compound	space group	system	functional	remark	result
OsAl<sub>2</sub>	I4/mmm, No. 139	electrons	HSE06+SOC	-	Seebeck coefficient at 900 K (doping 1e+18 per cm³) -594 μV/K; Seebeck coefficient at 900 K (doping 1e+19 per cm³) -556 μV/K; Seebeck coefficient at 900 K (doping 1e+20 per cm³) -362 μV/K; Seebeck coefficient at 900 K (doping 1e+21 per cm³) -180 μV/K
TiWInC	P6<sub>3</sub>mc, No. 186	-	TM	-	formation energy -0.42 eV per atom
BeCN<sub>2</sub>	I-42d, No. 122	-	r2SCAN	-	shear modulus (Hill average) 54.71 GPa; Young's modulus (Hill average) 141.1 GPa; elastic constant C11 134.8 GPa; elastic constant C12 43.69 GPa; elastic constant C13 106.7 GPa
TiAuIn	F-43m, No. 216	-	r2SCAN	signs depend on the cell's orientation	Pockels coefficient (r41) -0.68 pm/V
NiZn<sub>2</sub>In	Cmcm, No. 63	-	r2SCAN	metallic, and in good metals electrons carry most of the heat	bulk over shear modulus 2.65; longitudinal sound speed 4.05 km/s; transverse sound speed 2.03 km/s; mean sound speed 2.27 km/s; Debye temperature 270 K; minimum lattice thermal conductivity 0.72 W/(m K)
Ga<sub>3</sub>Al<sub>3</sub>P<sub>2</sub>Bi<sub>4</sub>	P3m1, No. 156	-	revM06	doubtful	theoretical band gap 0.16 eV
Fm-3m Co2MnGa(110) on P4mm BaTiO3(110)	-	-	r2SCAN+rVV10 with HSE06 band edges	this method failed a lab check: a barrier's change between two metals on one substrate	electron barrier 0.04 eV; hole barrier 3.25 eV
WTeSe	C2/m, No. 12	-	r2SCAN+rVV10	-	formation energy -0.35 eV per atom